Simulation summary

Bi2MoZr6 [P-62m]
functional: r2SCAN meta-GGA
distance between the nearest zirconium and molybdenum atoms: 2.69 angstrom
distance between the nearest zirconium and bismuth atoms: 3.08 angstrom

Fe4Cu3EuO12 [Im-3]
functional: r²SCAN+U
distance between the nearest copper and oxygen atoms: 1.87 angstrom
distance between the nearest iron and oxygen atoms: 2.00 angstrom
distance between the nearest europium and oxygen atoms: 2.60 angstrom

Rb6H2I3Br [C2/m]
functional: r²SCAN+rVV10
distance between the nearest rubidium and hydrogen atoms: 3.17 angstrom
distance between the nearest rubidium and bromine atoms: 3.38 angstrom
distance between the nearest rubidium and iodine atoms: 3.51 angstrom

solongoite Ca2B3O8H4Cl
functional: r2SCAN meta-GGA
distance between the nearest hydrogen and oxygen atoms: 0.96 angstrom
distance between the nearest boron and oxygen atoms: 1.35 angstrom
distance between the nearest hydrogen and chlorine atoms: 2.15 angstrom
distance between the nearest calcium and oxygen atoms: 2.36 angstrom

Os2TmSi2 [I4/mmm]
functional: r2SCAN meta-GGA
distance between the nearest osmium and silicon atoms: 2.38 angstrom
distance between the nearest thulium and osmium atoms: 3.15 angstrom

MgAgF3 [R-3]
functional: r2SCAN meta-GGA
distance between the nearest magnesium and fluorine atoms: 1.97 angstrom
distance between the nearest silver and fluorine atoms: 2.39 angstrom

PdNi3O6 [R3]
functional: r²SCAN+U
distance between the nearest nickel and oxygen atoms: 1.90 angstrom
distance between the nearest palladium and oxygen atoms: 1.99 angstrom

TlLiI4 [I-4]
functional: r²SCAN+rVV10
distance between the nearest lithium and iodine atoms: 2.74 angstrom
distance between the nearest thallium and iodine atoms: 2.81 angstrom

ThGa2Cl6 [P21/c]
functional: r²SCAN+rVV10
distance between the nearest thorium and chlorine atoms: 2.68 angstrom
distance between the nearest gallium and chlorine atoms: 2.88 angstrom

Ru2EuAs2 [I4/mmm]
functional: r2SCAN meta-GGA
distance between the nearest ruthenium and arsenic atoms: 2.42 angstrom
distance between the nearest europium and arsenic atoms: 3.30 angstrom

Fr3Rb2O8 [C2/m]
functional: r²SCAN+rVV10
nearest-neighbour O–O distance: 1.33 angstrom
distance between the nearest rubidium and oxygen atoms: 2.73 angstrom
distance between the nearest francium and oxygen atoms: 2.99 angstrom

Fr3B12H12Cl [R-3m]
functional: r2SCAN meta-GGA
distance between the nearest boron and hydrogen atoms: 1.20 angstrom
distance between the nearest francium and hydrogen atoms: 3.15 angstrom
distance between the nearest hydrogen and chlorine atoms: 3.55 angstrom

AuPtScY [P4mm]
functional: r2SCAN meta-GGA
distance between the nearest scandium and platinum atoms: 2.84 angstrom
distance between the nearest scandium and gold atoms: 2.92 angstrom
distance between the nearest yttrium and platinum atoms: 3.04 angstrom

Ba2ZnGa7 [P-4m2]
functional: r2SCAN meta-GGA
nearest-neighbour Ga–Ga distance: 2.63 angstrom
distance between the nearest zinc and gallium atoms: 2.65 angstrom
distance between the nearest barium and gallium atoms: 3.45 angstrom

Y8As3PTe3 [R-3m]
functional: r²SCAN+rVV10
distance between the nearest yttrium and phosphorus atoms: 2.82 angstrom
distance between the nearest yttrium and arsenic atoms: 2.83 angstrom
distance between the nearest yttrium and tellurium atoms: 3.07 angstrom

InPd6O8 [Fm-3m]
functional: r2SCAN meta-GGA
distance between the nearest palladium and oxygen atoms: 2.00 angstrom
distance between the nearest indium and oxygen atoms: 2.28 angstrom

BaN2F [Pmmn]
functional: r2SCAN meta-GGA
nearest-neighbour N–N distance: 1.17 angstrom
distance between the nearest barium and fluorine atoms: 2.67 angstrom

Mn6ZrGe6 [Immm]
functional: r2SCAN meta-GGA
distance between the nearest manganese and germanium atoms: 2.49 angstrom
nearest-neighbour Ge–Ge distance: 2.60 angstrom
distance between the nearest zirconium and germanium atoms: 2.76 angstrom

Bi2Pd8As [C2/m]
functional: r2SCAN meta-GGA
distance between the nearest palladium and arsenic atoms: 2.43 angstrom
distance between the nearest palladium and bismuth atoms: 2.70 angstrom

AgPt2Pd3 [P4/mmm]
functional: r2SCAN meta-GGA
distance between the nearest palladium and platinum atoms: 2.77 angstrom
nearest-neighbour Ag–Ag distance: 2.78 angstrom

NpK3F6 [P21/c]
functional: r²SCAN+U
distance between the nearest neptunium and fluorine atoms: 2.30 angstrom
distance between the nearest potassium and fluorine atoms: 2.55 angstrom

Tb2PmK3Te6 [C2/m]
functional: r²SCAN+rVV10
distance between the nearest terbium and tellurium atoms: 3.10 angstrom
distance between the nearest promethium and tellurium atoms: 3.15 angstrom
distance between the nearest potassium and tellurium atoms: 3.45 angstrom

MnCu2O4 [Fddd]
functional: r²SCAN+U
distance between the nearest copper and oxygen atoms: 1.86 angstrom
distance between the nearest manganese and oxygen atoms: 1.92 angstrom

Sr4Ba2N3I3 [P-3m1]
functional: r²SCAN+rVV10
distance between the nearest strontium and nitrogen atoms: 2.67 angstrom
distance between the nearest barium and nitrogen atoms: 2.76 angstrom
distance between the nearest strontium and iodine atoms: 3.43 angstrom

CeCsS2 [R-3m]
functional: r²SCAN+rVV10
distance between the nearest cerium and sulfur atoms: 2.88 angstrom
distance between the nearest cesium and sulfur atoms: 3.51 angstrom

Cu2Pd5V [I4/mmm]
functional: r2SCAN meta-GGA
distance between the nearest palladium and copper atoms: 2.61 angstrom
nearest-neighbour Pd–Pd distance: 2.72 angstrom
distance between the nearest vanadium and palladium atoms: 2.72 angstrom

PtSrH3 [C2/c]
functional: r2SCAN meta-GGA
distance between the nearest platinum and hydrogen atoms: 1.64 angstrom
distance between the nearest strontium and hydrogen atoms: 2.50 angstrom

AgMnF4·4H2O [P21/m]
functional: r²SCAN+U+rVV10
distance between the nearest oxygen and hydrogen atoms: 0.98 angstrom
distance between the nearest hydrogen and fluorine atoms: 1.48 angstrom
distance between the nearest manganese and oxygen atoms: 1.91 angstrom
distance between the nearest silver and oxygen atoms: 2.40 angstrom

MnCoRhSb [F-43m]
functional: r2SCAN meta-GGA
distance between the nearest cobalt and antimony atoms: 2.67 angstrom
distance between the nearest manganese and cobalt atoms: 2.67 angstrom
distance between the nearest manganese and rhodium atoms: 2.67 angstrom

C10H14O5 [Cc]
functional: r²SCAN+rVV10
distance between the nearest carbon and hydrogen atoms: 1.09 angstrom
distance between the nearest carbon and oxygen atoms: 1.21 angstrom

Zn2PtSr [Cmcm]
functional: r2SCAN meta-GGA
distance between the nearest platinum and zinc atoms: 2.58 angstrom
distance between the nearest strontium and platinum atoms: 3.06 angstrom

YbP5O14 [C2/c]
functional: r2SCAN meta-GGA
distance between the nearest phosphorus and oxygen atoms: 1.46 angstrom
distance between the nearest ytterbium and oxygen atoms: 2.24 angstrom